DFT results

Cs4Dy3HoSe8 (space group No. 166) by r²SCAN+rVV10 -> energy above hull 3 meV/atom, density 5.95 g/cm³
Ba4SnP4 (space group No. 137) by r²SCAN+rVV10 shifted to the HSE06 gap -> refractive index at 589 nm (across c) 3.21, refractive index at 589 nm (along c) 3.22
GeSi15 (space group No. 1) by DFT-r2SCAN -> hole mass (at 12° from [1−1−1]) 0.31 m_e, hole mass (at 19° from [110]) 0.32 m_e, hole mass (at 15° from [101]) 0.33 m_e
HfNb4C5 (space group No. 166) by SevenNet-l3i5 (machine-learned potential) -> shear modulus (Hill average) 165.1 GPa, Young's modulus (Hill average) 413.8 GPa, elastic constant C11 485.6 GPa, elastic constant C12 156.3 GPa, elastic constant C13 193.2 GPa, elastic constant C33 460.5 GPa
MgAu6Ga (space group No. 123) by DFT-r2SCAN -> shear modulus 11.1 GPa, Young's modulus 32.4 GPa, Poisson ratio 0.46, density 15.3 g/cm³, hydrostatic bulk modulus 127 GPa, universal anisotropy index 1.9
InV2O5(100) surface (space group No. 63), top layer InV2O5, then InV2O5 by DFT-r2SCAN -> tensile surface stress averaged over directions 2.6 N/m
Sr3PdCu (space group No. 11) by DFT-r2SCAN -> reflectance (450 nm) 43 %, reflectance (550 nm) 50 %, reflectance (633 nm) 57 %, reflectance (650 nm) 57 %
Pd4Ag4Au (space group No. 139) by DFT-r2SCAN -> states at the Fermi level per eV per atom of its element (Pd 4d) 0.43, states at the Fermi level per eV per atom of its element (Ag 4d) 0.049, states at the Fermi level per eV per atom of its element (Au 5d) 0.084
Sr4Cu4AsPBi2 (space group No. 187) by DFT-PBEsol -> energy of formation -0.63 eV per atom
Sr3AlP3 (space group Cmce), C on P's site, site 8f at 0 0.21 0.4 by DFT-HSE06 -> transition level above valence band (0/-1) 0.71 eV, transition level below conduction band (0/-1) 1.09 eV
Ti5Si4(100) surface (space group No. 62), top layer Si, then Ti3Si2 by DFT-r2SCAN -> tensile surface stress averaged over directions 0.7 N/m
SrCdCoF6 (space group No. 163) by r²SCAN+U -> mean electron mass 0.58 electron masses
Li3VO4·8H2O (space group P1) by DFT-HSE06 -> calculated least direct gap 5.77 eV, calculated band gap with spin-orbit coupling 5.77 eV
LaRhCuGa2 (space group No. 129) by DFT-r2SCAN -> permittivity at 633 nm (ε1) -8.3, permittivity at 633 nm (ε2) 22
Li2O (space group No. 136), (110) in-plane biaxial strain of -3.6% by DFT-HSE06 -> calculated smallest direct gap 5.026 eV
BaCl2·H2O (space group No. 62), missing hydrogen atom, Wyckoff position 4c at (0.08, 0.25, 0.66), growth conditions giving the defect its lowest formation energy by r²SCAN with HSE06 band edges -> formation energy with Fermi level at valence band top (charge +1) 0.55 eV, formation energy with Fermi level at valence band top (charge 0) 1.83 eV, formation energy with Fermi level at valence band top (charge -1) 3.71 eV
BaAl5 (space group No. 191), lattice parameters set to BaGa5 values by DFT-PBEsol -> mean distance to the nearest neighbour 2.824 Å, mean distance from the Al site to its first shell of neighbours 2.847 Å
Y2AgAu3 (space group No. 164) by DFT-r2SCAN -> reflectance (450 nm) 43 %, reflectance (550 nm) 55 %, reflectance (633 nm) 58 %, reflectance (650 nm) 60 %
K5As3O10 (space group No. 19) by DFT-r2SCAN -> electrons per atom (filled shells, O 2p) 5.0, band centre from the valence band top (filled shells, O 2p) -1.88 eV
BaCa2MgZn4 (space group No. 166) by DFT-r2SCAN -> resistivity times mean free path along worst axis 25.1 ×10⁻¹⁶ Ω m²
VMo3Ru4 (space group P-6m2) by MACE-MPA-0 (machine-learned potential) -> elastic constant C44 46.04 GPa, Poisson's ratio (Hill average) 0.382, longitudinal speed of sound in a polycrystal 5.666 km/s, transverse speed of sound in a polycrystal 2.476 km/s, elastic Debye temperature 340.9 K
Zr2Mn3Sn (space group No. 194) by DFT-r2SCAN -> field gradient Vzz (Zr) -4.73 ×10²¹ V/m², field gradient's asymmetry (Zr) 0.18, quadrupole coupling size (Zr) 20.1 MHz, highest NQR line (Zr) 6.00 MHz, field gradient Vzz (Mn) -2.59 ×10²¹ V/m², field gradient's asymmetry (Mn) 0.58
Pd5AuAl6(001) surface (space group No. 10), d_slab = 19.5 Å by DFT-PBEsol -> density of states within about 0.2 eV of the Fermi level 0.322 states/eV per atom
HfSiO4 (space group No. 141) by G0W0@r²SCAN, before the exciton -> calculated band gap by G0W0, before the exciton 8.22 eV
ZnHfN2(210) surface (space group No. 33) by DFT-r2SCAN (remark: may be polar) -> surface energy 1.87 J/m²
MnRuP (space group P-62m) by DFT-r2SCAN -> nearest neighbours (Ru–P) 2.37 Å, nearest neighbours (Mn–P) 2.54 Å
Ba2CaAl2P4 (space group No. 12), carbon-on-phosphorus substitution, lattice site 4i, frac. coords [0.21, 0, 0.17] by r²SCAN+rVV10 with HSE06 band edges -> transition level above valence band (0/-1) 0.04 eV, transition level below conduction band (0/-1) 0.97 eV
YZr4N4 (space group No. 87) by DFT-r2SCAN -> volume 14.0 Å³ per atom
Li2VMo3N6 (space group No. 193), double counting: following, bands: r2scan, kelvin: 300 by r²SCAN+DMFT at 300 K -> magnetic ions' share of the states at the poorer edge of the gap by DMFT, taken as 0 if there is no gap or a wide band sets it 0.00 %
C3H7ClN8 (space group No. 2) by r²SCAN+rVV10 -> volume 9.3 Å³ per atom
Ti3Fe5P4 (space group No. 6) by DFT-r2SCAN -> log moment slope with log volume 3.21, hydrostatic bulk modulus 170 GPa
Al2CO (space group No. 122) by DFT-r2SCAN -> mean on site force constant (Al) 286 N/m, mean on site force constant (C) 380 N/m, mean on site force constant (O) 188 N/m